r2SCAN+U run on rhombohedral Zn2TiWO6 (#146) finished: energy above the hull (EAH) = 81 meV/atom, mass density = 7.12 g/cm^3
r2SCAN+U run on orthorhombic Rb2NaPuBr5 (#36) finished: energy above the hull (EAH) = 8 meV/atom, mass density = 4.31 g/cm^3
r2SCAN+rVV10 run on triclinic C8H21Cl2NOPdS2 (#2) finished: energy above the hull (EAH) = 93 meV/atom, atomisation energy per atom = 3.97 eV/atom, mass density = 1.83 g/cm^3
r2SCAN run on LiHfIrSi (F-43m) finished: energy above the hull (EAH) = 0.0 meV/atom, atomisation energy per atom = 5.80 eV/atom, mass density = 11.59 g/cm^3, spin-orbit-corrected formation energy per atom = -0.872 eV/atom
r2SCAN+rVV10 run on triclinic C18H24N2O4Pd (#2) finished: energy above the hull (EAH) = 131 meV/atom, atomisation energy per atom = 4.75 eV/atom, mass density = 1.70 g/cm^3
r2SCAN+U run on BaInCrF6 (P3m1) finished: energy above the hull (EAH) = 44 meV/atom, mass density = 5.18 g/cm^3
r2SCAN run on CsK2PuF6 (R3) finished: energy above the hull (EAH) = 47 meV/atom, atomisation energy per atom = 4.49 eV/atom, mass density = 4.25 g/cm^3, spin-orbit-corrected formation energy per atom = -3.385 eV/atom
r2SCAN run on tetragonal Ac3Nb2N5S2 (#139) finished: energy above the hull (EAH) = 0.0 meV/atom, atomisation energy per atom = 6.22 eV/atom, mass density = 8.04 g/cm^3, spin-orbit-corrected formation energy per atom = -1.775 eV/atom
r2SCAN+U run on trigonal YbFeTeO6 (#163) finished: energy above the hull (EAH) = 2 meV/atom, mass density = 6.86 g/cm^3, spin-orbit-corrected formation energy per atom = -2.067 eV/atom
r2SCAN run on tetragonal SrTeO4 (#88) finished: energy above the hull (EAH) = 48 meV/atom, atomisation energy per atom = 4.49 eV/atom, mass density = 5.20 g/cm^3, spin-orbit-corrected formation energy per atom = -1.903 eV/atom
r2SCAN run on monoclinic CuMg2O3 (#12) finished: energy above the hull (EAH) = 60 meV/atom, atomisation energy per atom = 4.82 eV/atom, mass density = 4.69 g/cm^3
r2SCAN run on triclinic NbAsO4 (#2) finished: energy above the hull (EAH) = 19 meV/atom, atomisation energy per atom = 5.64 eV/atom, mass density = 4.65 g/cm^3
r2SCAN+rVV10 run on rhombohedral Tl4YNp3Se8 (#166) finished: energy above the hull (EAH) = 1 meV/atom, atomisation energy per atom = 4.56 eV/atom, mass density = 7.86 g/cm^3, spin-orbit-corrected formation energy per atom = -1.352 eV/atom
r2SCAN+rVV10 run on trigonal KBiMgBr6 (#149) finished: energy above the hull (EAH) = 21 meV/atom, atomisation energy per atom = 2.95 eV/atom, mass density = 4.09 g/cm^3, spin-orbit-corrected formation energy per atom = -1.329 eV/atom
r2SCAN run on monoclinic NaAuS3 (#15) finished: energy above the hull (EAH) = 80 meV/atom, atomisation energy per atom = 3.09 eV/atom, mass density = 4.34 g/cm^3, spin-orbit-corrected formation energy per atom = -0.415 eV/atom
r2SCAN+rVV10 run on tetragonal TmAgTe2 (remark: 4f levels left out) finished: energy above the hull (EAH) = 0.0 meV/atom, mass density = 7.80 g/cm^3, spin-orbit-corrected formation energy per atom = -1.038 eV/atom [observed: density = 7.78 g/cm³ (tetragonal, AgGdTe2 type, X-ray)]
r2SCAN+rVV10 run on tetragonal Ba4U3S10 (#139) finished: energy above the hull (EAH) = 96 meV/atom, atomisation energy per atom = 5.46 eV/atom, mass density = 5.22 g/cm^3, spin-orbit-corrected formation energy per atom = -2.075 eV/atom
r2SCAN+rVV10 run on monoclinic MgI2·2H2O (#12) finished: energy above the hull (EAH) = 0.0 meV/atom, atomisation energy per atom = 3.38 eV/atom, mass density = 3.36 g/cm^3, spin-orbit-corrected formation energy per atom = -1.173 eV/atom
r2SCAN+rVV10 run on C12H12Br6N6Re (P-1) finished: energy above the hull (EAH) = 248 meV/atom, atomisation energy per atom = 4.59 eV/atom, mass density = 3.06 g/cm^3, spin-orbit-corrected formation energy per atom = -0.097 eV/atom
r2SCAN+U run on triclinic Cu3MnV4O14 (#1) finished: energy above the hull (EAH) = 5 meV/atom, mass density = 3.77 g/cm^3
r2SCAN run on monoclinic Sr2AcRuO6 (#14) finished: energy above the hull (EAH) = 57 meV/atom, atomisation energy per atom = 5.63 eV/atom, mass density = 6.56 g/cm^3, spin-orbit-corrected formation energy per atom = -2.583 eV/atom
r2SCAN+U+rVV10 run on tetragonal Cs3CuCl5 (#97) finished: energy above the hull (EAH) = 22 meV/atom, mass density = 3.54 g/cm^3
r2SCAN run on orthorhombic Gd2(CN2)NBr (#65) finished: energy above the hull (EAH) = 0.0 meV/atom, atomisation energy per atom = 5.94 eV/atom, mass density = 6.41 g/cm^3
r2SCAN+rVV10 run on Rb3AcO3 (Imma) finished: energy above the hull (EAH) = 47 meV/atom, atomisation energy per atom = 4.16 eV/atom, mass density = 5.10 g/cm^3, spin-orbit-corrected formation energy per atom = -2.037 eV/atom
r2SCAN run on tetragonal Pb2ZnSi2O7 (#113) finished: energy above the hull (EAH) = 1 meV/atom, atomisation energy per atom = 5.28 eV/atom, mass density = 6.31 g/cm^3, spin-orbit-corrected formation energy per atom = -2.200 eV/atom
r2SCAN+rVV10 run on monoclinic Mn2Zr3Se8 (#12) finished: energy above the hull (EAH) = 51 meV/atom, atomisation energy per atom = 4.90 eV/atom, mass density = 5.34 g/cm^3
r2SCAN+rVV10 run on rhombohedral LiTlPb2Cl6 (#146) finished: energy above the hull (EAH) = 90 meV/atom, atomisation energy per atom = 3.27 eV/atom, mass density = 4.78 g/cm^3, spin-orbit-corrected formation energy per atom = -1.388 eV/atom
r2SCAN+U run on rhombohedral SrMn(BO3)2 (#148) finished: energy above the hull (EAH) = 18 meV/atom, mass density = 3.97 g/cm^3
r2SCAN run on tetragonal Sr4F9 (#139) finished: energy above the hull (EAH) = 40 meV/atom, atomisation energy per atom = 5.04 eV/atom, mass density = 4.39 g/cm^3
r2SCAN+rVV10 run on triclinic C13H9N3O6S2 (#2) finished: energy above the hull (EAH) = 529 meV/atom, atomisation energy per atom = 4.85 eV/atom, mass density = 1.75 g/cm^3
r2SCAN run on triclinic CuAm2(SO4)2(TeO3)2 (#2) finished: energy above the hull (EAH) = 0.0 meV/atom, atomisation energy per atom = 4.62 eV/atom, mass density = 6.15 g/cm^3, spin-orbit-corrected formation energy per atom = -1.829 eV/atom
r2SCAN run on rhombohedral CaLa2NbO6 (#148) finished: energy above the hull (EAH) = 74 meV/atom, atomisation energy per atom = 6.69 eV/atom, mass density = 5.91 g/cm^3